Calculated properties

Calculations on the V_{Se} defect in CuAl3As2Se2 (#115) (at the chemical potential limit most favorable to the defect) with r2SCAN with HSE06 band edges yield a formation energy with Fermi level in mid gap of 2.53 eV.

With r2SCAN+rVV10 with HSE06 band edges, we obtain for Li on Sn's site in α-SnS (Pnma) (in the growth that favours it most) a formation energy with Fermi level in mid gap of 0.41 eV.